{"formula": "La₁₆Si₁₁Sb", "sg": "No. 81", "case": "(301) slab", "xc": "r2SCAN", "surface energy [J/m²]": 0.99}
{"formula": "EuSn", "sg": "No. 63", "case": "(001) slab, outermost layer a half layer of EuSn, subsurface EuSn", "xc": "r2SCAN", "surface energy [J/m²]": 0.82}
{"formula": "Y₃Pt", "sg": "No. 62", "case": "(001) slab, slab thickness = 16.1 Å", "xc": "PBEsol", "surface energy [J/m²]": 1.28}
{"formula": "La₂Co₇", "sg": "No. 166", "case": "(0001) slab", "xc": "r2SCAN", "surface energy [J/m²]": 1.03}
{"formula": "D019 Ni₃Sn", "case": "(101̄1) slab, outermost layer 2 Ni, subsurface NiSn", "xc": "r2SCAN", "surface energy [J/m²]": 1.86}
{"formula": "LuMoO₄Br", "sg": "No. 2", "case": "(001) slab, outermost layer O, subsurface Br and Mo", "xc": "r2SCAN", "surface energy [J/m²]": 0.51}
{"formula": "CrTiNbO6", "sg": "P42nm", "case": "(210) surface", "xc": "r2SCAN+U+rVV10", "remark": "may be polar", "surface energy [J/m²]": 1.60}
{"formula": "LiAg₁₅Ga₁₆Se₂₄S₈", "sg": "No. 1", "case": "(11̄0) slab", "xc": "r2SCAN", "surface energy [J/m²]": 0.43}
{"formula": "Ca₃V₂O₈", "sg": "No. 12", "case": "(201) slab", "xc": "r2SCAN", "surface energy [J/m²]": 0.71}
{"formula": "Nb₄FeP", "sg": "No. 97", "case": "(111) slab", "xc": "r2SCAN", "surface energy [J/m²]": 2.52}
{"formula": "Al₂S₃", "sg": "No. 141", "case": "(001) slab, outermost layer 2 S, subsurface 2 Al", "xc": "r2SCAN", "surface energy [J/m²]": 0.29}
{"formula": "Y₅ZnTe₄", "sg": "No. 87", "case": "(110) slab", "xc": "r2SCAN", "surface energy [J/m²]": 0.58}